First-principles data

With optB88-vdW, we obtain for RbNaAg2Te2 (P-3m1, no. 164) a cell volume V of 177.3 Å³ and a number of atoms in the cell of 6. Calculations on Hf3VAl2C2 (P3m1, no. 156) with HSE12 yield a cell volume V of 122.0 Å³ and a number of atoms in the cell of 8. Calculations on L12 PdPt3 with DFT (PBE) yield a unit cell volume of 61.97 Å³ and a number of atoms in the cell of 4. With optB88-vdW, we obtain for Ca2BiSb2 (Immm) a unit cell volume of 314.7 Å³, a number of atoms in the cell of 10 and a volume per atom of 31.47 Å³. Calculations on Cs2CrCl4 (Cmce, no. 64) with DFT (PBE) yield a unit cell volume (28 atoms) of 935.2 Å³. With r2SCAN+rVV10, we obtain for VP5O15 (P21/m) a volume of the unit cell (Z = 2) of 571.6 Å³. Calculations on NdIrIn (P-62m, no. 189) with DFT (r2SCAN) yield a unit cell volume of 202.3 Å³, a number of atoms in the cell of 9 and a volume per atom of 22.48 Å³. With r2SCAN+rVV10, we obtain for CsAuI2Br2 (P21/c) a conventional cell volume of 453.5 Å³ and a number of formula units Z of 2. With DFT (PBEsol), we obtain for InAsS4 (I-4) a conventional cell volume (Z = 2) of 301.4 Å³ and a volume per atom of 25.12 Å³. With DFT (r2SCAN), we obtain for Fe2Ir (Cmcm) a cell volume V (12 atoms) of 156.5 Å³. With hybrid DFT (HSE06), we obtain for Ti4MoPd3 (P4/mmm, no. 123) a cell volume of 124.7 Å³ and a number of atoms in the cell of 8. Calculations on CaTl2Bi2 (P6_3/mmc, no. 194) with PET-MAD-S 1.6 (machine-learned potential) yield a cell volume of 360.5 Å³ and a number of atoms in the cell of 10.